Calculated properties

DFT-HSE06 predicts that Ta_{Ga} in tetragonal TaGaSr2O6 (space group #87) has a transition level above valence band (+2/+1) of 4.60 eV, a transition level below conduction band (+2/+1) of 1.06 eV, a transition level above valence band (+1/0) of 4.83 eV, a transition level below conduction band (+1/0) of 0.83 eV, a transition level above valence band (0/-1) of 5.04 eV and a transition level below conduction band (0/-1) of 0.63 eV.
DD-RSH-CAM gives S vacancy in orthorhombic SiS2 (space group Ibam) a transition level above valence band (+2/+1) of 0.23 eV, a transition level below conduction band (+2/+1) of 4.68 eV, a transition level above valence band (+1/0) of 0.59 eV, a transition level below conduction band (+1/0) of 4.32 eV, a transition level above valence band (0/-1) of 4.24 eV and a transition level below conduction band (0/-1) of 0.67 eV.
PBE0 gives Al on B's site next to B on N's site in h-BN (space group P63/mmc) a transition level above valence band (+2/+1) of 1.26 eV, a transition level above valence band (+1/0) of 2.00 eV, a transition level above valence band (0/-1) of 3.83 eV and a transition level above valence band (-1/-2) of 5.11 eV.
DD-RSH-CAM predicts that H_{i} in monoclinic Na2Sb4O7 (space group #15) has a transition level above valence band (+1/-1) of 3.66 eV and a transition level below conduction band (+1/-1) of 1.54 eV.
r²SCAN with HSE06 band edges predicts that Ni_{Cu} in monoclinic CuYSe2 (space group #12) has a transition level above valence band (+1/0) of 0.50 eV, a transition level below conduction band (+1/0) of 1.47 eV, a transition level above valence band (0/-1) of 1.14 eV and a transition level below conduction band (0/-1) of 0.83 eV.
r²SCAN with HSE06 band edges predicts that v_{Sr} in tetragonal TiSrN2 (space group #129) (remark: further charges may be stable) has a transition level above valence band (+1/-2) of 0.23 eV and a transition level below conduction band (+1/-2) of 1.73 eV.
r²SCAN with HSE06 band edges gives Hg_{Zn} in orthorhombic ZnHg2S3 (space group #36) (remark: further charges may be stable) a transition level above valence band (+2/0) of 0.09 eV and a transition level below conduction band (+2/0) of 1.17 eV.
r²SCAN with HSE06 band edges gives v_{Sb} in rhombohedral LaSb5O12 (space group #166) (6c lattice site at (0, 0, 0.35) in reduced coordinates) a transition level above valence band (+2/+1) of 0.45 eV and a transition level below conduction band (+2/+1) of 4.25 eV.